Ta4Ir5Sb5 [I-4]
functional: DFT-r2SCAN
energy above hull: 0.0 meV/atom
cohesive energy: 6.31 eV/atom
density: 12.93 g/cm³
formation energy with spin-orbit coupling: -0.577 eV/atom

Na3Rh2PuS6 [C2/m, monoclinic]
functional: DFT-r2SCAN
energy above hull: 43 meV/atom
cohesive energy: 4.15 eV/atom
density: 5.13 g/cm³
formation energy with spin-orbit coupling: -1.225 eV/atom

Na2CeCdO4 [P2/m, monoclinic]
functional: DFT-r2SCAN
energy above hull: 21 meV/atom
cohesive energy: 4.62 eV/atom
density: 5.45 g/cm³

RbAgThTe3 [Cmcm, orthorhombic]
functional: r²SCAN+rVV10
energy above hull: 0.0 meV/atom
cohesive energy: 4.16 eV/atom
density: 6.40 g/cm³
formation energy with spin-orbit coupling: -1.180 eV/atom

NaCa2AsO [P4/mmm, tetragonal]
functional: DFT-r2SCAN
energy above hull: 50 meV/atom
cohesive energy: 4.06 eV/atom
density: 3.33 g/cm³

Rb2ZnBr4 [Pnma]
functional: r²SCAN+rVV10
energy above hull: 0.0 meV/atom
cohesive energy: 2.95 eV/atom
density: 3.87 g/cm³

C8H6Cl2O4 [Pnma, orthorhombic]
functional: r²SCAN+rVV10
energy above hull: 367 meV/atom
cohesive energy: 4.81 eV/atom
density: 1.84 g/cm³

C11H4O3S2 [P2_1, monoclinic]
functional: r²SCAN+rVV10
energy above hull: 327 meV/atom
cohesive energy: 5.54 eV/atom
density: 1.77 g/cm³

Li2GaAlO4 [Pmn2_1, orthorhombic]
functional: DFT-r2SCAN
energy above hull: 18 meV/atom
cohesive energy: 5.19 eV/atom
density: 3.53 g/cm³

Ca3Cu6Si2 [Im-3m]
functional: DFT-r2SCAN
energy above hull: 23 meV/atom
cohesive energy: 3.81 eV/atom
density: 5.08 g/cm³

MgMn3CrO8 [C2/m, monoclinic]
functional: r²SCAN+U
energy above hull: 88 meV/atom
density: 4.42 g/cm³

Li4CrWPo2O12 [P1, triclinic]
functional: DFT-r2SCAN
energy above hull: 110 meV/atom
cohesive energy: 4.62 eV/atom
density: 6.26 g/cm³
formation energy with spin-orbit coupling: -1.751 eV/atom